{"formula": "SrAgZn", "sg": "No. 62", "xc": "r2SCAN meta-GGA", "energy above hull [meV/atom]": 14, "cohesive energy [eV/atom]": 2.31, "states at Fermi level [per eV per atom]": 0.56, "unenhanced Sommerfeld coefficient [mJ/(mol K²)]": 3.99, "density [g/cm³]": 5.90}
{"formula": "Ti3PdN", "sg": "No. 140", "xc": "r2SCAN meta-GGA", "energy above hull [meV/atom]": 0.0, "cohesive energy [eV/atom]": 5.71, "states at Fermi level [per eV per atom]": 0.52, "unenhanced Sommerfeld coefficient [mJ/(mol K²)]": 6.10, "density [g/cm³]": 6.42}
{"formula": "Hf2FeRh", "sg": "No. 225", "xc": "r2SCAN meta-GGA", "energy above hull [meV/atom]": 44, "cohesive energy [eV/atom]": 6.24, "states at Fermi level [per eV per atom]": 0.46, "unenhanced Sommerfeld coefficient [mJ/(mol K²)]": 4.32, "density [g/cm³]": 12.92, "formation energy with spin-orbit coupling [eV/atom]": -0.538}
{"formula": "Zr4Ru3Ir", "sg": "No. 47", "xc": "r2SCAN meta-GGA", "energy above hull [meV/atom]": 27, "cohesive energy [eV/atom]": 6.85, "states at Fermi level [per eV per atom]": 0.46, "unenhanced Sommerfeld coefficient [mJ/(mol K²)]": 8.64, "density [g/cm³]": 10.25, "formation energy with spin-orbit coupling [eV/atom]": -0.754}
{"formula": "PdAuSe4", "sg": "No. 12", "xc": "r2SCAN meta-GGA", "energy above hull [meV/atom]": 70, "cohesive energy [eV/atom]": 3.08, "states at Fermi level [per eV per atom]": 0.35, "unenhanced Sommerfeld coefficient [mJ/(mol K²)]": 4.92, "density [g/cm³]": 8.19, "formation energy with spin-orbit coupling [eV/atom]": -0.140}
{"formula": "Nb3V2Si3", "sg": "No. 193", "xc": "r2SCAN meta-GGA", "energy above hull [meV/atom]": 20, "cohesive energy [eV/atom]": 6.01, "states at Fermi level [per eV per atom]": 0.69, "unenhanced Sommerfeld coefficient [mJ/(mol K²)]": 12.96, "density [g/cm³]": 6.56}
{"formula": "Ni6Ga2H", "sg": "No. 225", "xc": "r2SCAN meta-GGA", "energy above hull [meV/atom]": 0.0, "cohesive energy [eV/atom]": 4.28, "states at Fermi level [per eV per atom]": 0.66, "unenhanced Sommerfeld coefficient [mJ/(mol K²)]": 13.95, "density [g/cm³]": 9.05}
{"formula": "Ni2RuInC", "sg": "No. 123", "xc": "r2SCAN meta-GGA", "energy above hull [meV/atom]": 63, "cohesive energy [eV/atom]": 5.15, "states at Fermi level [per eV per atom]": 0.47, "unenhanced Sommerfeld coefficient [mJ/(mol K²)]": 5.50, "density [g/cm³]": 9.47}
{"formula": "Ca3Pd5Ga2", "sg": "P4/mbm", "xc": "r2SCAN meta-GGA", "energy above hull [meV/atom]": 92, "cohesive energy [eV/atom]": 3.96, "states at Fermi level [per eV per atom]": 0.31, "unenhanced Sommerfeld coefficient [mJ/(mol K²)]": 7.2, "density [g/cm³]": 6.83}
{"formula": "Y6Al2CN", "sg": "No. 225", "xc": "r2SCAN meta-GGA", "energy above hull [meV/atom]": 0.0, "cohesive energy [eV/atom]": 5.24, "states at Fermi level [per eV per atom]": 0.28, "unenhanced Sommerfeld coefficient [mJ/(mol K²)]": 6.7, "density [g/cm³]": 4.53}
{"formula": "NiPdAs", "sg": "No. 189", "xc": "r2SCAN meta-GGA", "energy above hull [meV/atom]": 27, "cohesive energy [eV/atom]": 4.18, "states at Fermi level [per eV per atom]": 0.62, "unenhanced Sommerfeld coefficient [mJ/(mol K²)]": 4.41, "density [g/cm³]": 9.64, "measured": "NiPdAs (majakite): density = 10.5 g/cm³ (calculated from cell, X-ray)"}
{"formula": "LaSnSb3", "sg": "No. 57", "xc": "r²SCAN+rVV10", "energy above hull [meV/atom]": 101, "cohesive energy [eV/atom]": 3.75, "states at Fermi level [per eV per atom]": 0.38, "unenhanced Sommerfeld coefficient [mJ/(mol K²)]": 4.50, "density [g/cm³]": 7.05, "formation energy with spin-orbit coupling [eV/atom]": -0.532}